DFT results

When tetragonal cadmium copper fluoride (CdCuF₄) (space group I4/mcm, No. 140) is calculated with PBEsol+U (remark: other calculations of this phase find no net moment), the total spin moment per formula unit is 1.00 μB.